Formula & Space group & System & Theory & Remark & Result \\
\hline
HoCuSb$_{2}$ & #129 & - & r2SCAN & - & V$_{zz}$(Cu) 0.10 ×10²¹ V/m²; Cu-site field-gradient asymmetry parameter 0.00; absolute value of the nuclear quadrupole coupling constant of copper 0.545 MHz; highest-frequency Cu NQR line 0.273 MHz \\
Fe31P & Fm-3m & - & r2SCAN & - & density 7.86 g/cc; decomposition energy (negative if stable) 3 meV atom⁻¹; cohesive energy 4.66 eV/atom; density of states at the Fermi energy 0.66 per eV per atom \\
Cu$_{3}$Bi & #164 & - & r2SCAN+rVV10 & - & maximum ρλ over the transport axes 11.6 ×10⁻¹⁶ Ω m² \\
NaPr(SeO$_{4}$)$_{2}$ & #2 & Na monovacancy & HSE06 & further charges may be stable; 4f levels left out & trap level E$_{t}$ − E$_{v}$ (1-/0) 0.68 eV; trap depth E$_{c}$ − E$_{t}$ (1-/0) 5.10 eV \\
Tl$_{2}$SrFeBr$_{6}$ & #2 & - & r2SCAN+U+rVV10 shifted to the HSE06 gap & - & threshold energy for direct absorption of 1 per micrometer 4.17 eV; calculated absorption threshold measured from the band-gap energy 0.40 eV; threshold energy for direct absorption of 10 per micrometer 4.69 eV; α$_{direct}$ at λ = 589 nm 0.00 per μm; theoretical maximum power conversion efficiency of a 0.5 μm thick solar cell from direct absorption 0.1 % \\
LaYScAlO$_{6}$ & #4 & - & r2SCAN & - & density 5.62 g/cc; decomposition energy (negative if stable) 40 meV atom⁻¹; cohesive energy 6.98 eV/atom \\
WPt$_{12}$Ga$_{3}$ & #123 & - & r2SCAN & - & shear modulus G 82.7 GPa; E 223 GPa; Poisson's ratio 0.35; density 18.8 g/cc; B 242 GPa; universal anisotropy factor A$_{U}$ 0.15 \\
ReSi on top of SiGe(001) & - & - & r2SCAN & - & interfacial energy per unit area (γ$_{int}$) 1.21 J/m² \\
Cs$_{3}$K$_{2}$AgSb$_{2}$ & #166 & - & r2SCAN+rVV10 & - & valence-band separation E$_{v1}$ − E$_{v2}$ 0.00 eV \\
IrP$_{2}$ (iridium diphosphide) & #14 & - & r2SCAN & - & linear pressure coefficient of E$_{g}$ 10.4 meV/GPa; calculated band gap volume deformation potential -2.17 eV; calculated rate of change of the minimum vertical gap with the natural logarithm of volume -2.28 eV; B 207 GPa \\
Ba$_{15}$Cu$_{32}$SnO$_{32}$ & #119 & - & HSE06 & - & calculated E$_{g}$ 2.7 eV \\
MgRuO$_{4}$ & #30 & at 300 K & r2SCAN & - & frequency at 50% cumulative lattice thermal conductivity for 100 nm grains 112 cm-1; frequency at 90% cumulative lattice thermal conductivity for 100 nm grains 259 cm-1 \\